{"formula": "Y3In3TiS8", "sg": "R-3m", "xc": "r2SCAN+rVV10", "sunlight absorbed by an opaque piece [%]": 71, "daylight through a 10 nm film [%]": 69, "width of hyperbolic range [eV]": 0.00, "mean interband ε2 from 800 to 2500 nm": 4.4}
{"formula": "ordered Ta0.5Nb0.5C", "sg": "R3m", "xc": "r²SCAN", "sunlight absorbed by an opaque piece [%]": 45, "daylight through a 10 nm film [%]": 16, "width of hyperbolic range [eV]": 0.00, "mean interband ε2 from 800 to 2500 nm": 19}
{"formula": "HfTiAs2Te2", "sg": "Imm2", "xc": "r²SCAN", "sunlight absorbed by an opaque piece [%]": 49, "daylight through a 10 nm film [%]": 26, "width of hyperbolic range [eV]": 0.00, "mean interband ε2 from 800 to 2500 nm": 29}
{"formula": "SrSnGe", "sg": "P3m1", "xc": "r²SCAN", "sunlight absorbed by an opaque piece [%]": 55, "daylight through a 10 nm film [%]": 19, "width of hyperbolic range [eV]": 0.00, "mean interband ε2 from 800 to 2500 nm": 8.3}
{"formula": "Sr2AgSb", "sg": "Amm2", "xc": "r2SCAN+rVV10", "sunlight absorbed by an opaque piece [%]": 62, "daylight through a 10 nm film [%]": 43, "width of hyperbolic range [eV]": 0.00, "mean interband ε2 from 800 to 2500 nm": 9.2}
{"formula": "ZnGeAs2", "sg": "P-4m2", "xc": "r²SCAN", "sunlight absorbed by an opaque piece [%]": 65, "daylight through a 10 nm film [%]": 49, "width of hyperbolic range [eV]": 0.00, "mean interband ε2 from 800 to 2500 nm": 5.3}
{"formula": "Ag2Te2O7", "sg": "Imma", "xc": "r²SCAN", "sunlight absorbed by an opaque piece [%]": 84, "daylight through a 10 nm film [%]": 82, "width of hyperbolic range [eV]": 0.00, "mean interband ε2 from 800 to 2500 nm": 3.5}
{"formula": "Y3In3HfTe8", "sg": "R-3m", "xc": "r2SCAN+rVV10", "sunlight absorbed by an opaque piece [%]": 64, "daylight through a 10 nm film [%]": 38, "width of hyperbolic range [eV]": 0.00, "mean interband ε2 from 800 to 2500 nm": 1.2}
{"formula": "VFeBeGa", "sg": "F-43m", "xc": "r²SCAN", "sunlight absorbed by an opaque piece [%]": 42, "daylight through a 10 nm film [%]": 18, "mean interband ε2 from 800 to 2500 nm": 43}
{"formula": "ZrPdSi", "sg": "Pnma", "xc": "r²SCAN", "sunlight absorbed by an opaque piece [%]": 46, "daylight through a 10 nm film [%]": 23, "width of hyperbolic range [eV]": 0.00, "mean interband ε2 from 800 to 2500 nm": 32}
{"formula": "FrNbTe3", "sg": "P6_3mc", "xc": "r2SCAN+rVV10", "sunlight absorbed by an opaque piece [%]": 65, "daylight through a 10 nm film [%]": 60, "width of hyperbolic range [eV]": 0.00, "mean interband ε2 from 800 to 2500 nm": 13}
{"formula": "BaBr3", "sg": "P2_1/m", "xc": "r2SCAN+rVV10", "sunlight absorbed by an opaque piece [%]": 63, "width of hyperbolic range [eV]": 3.07, "mean interband ε2 from 800 to 2500 nm": 0.00}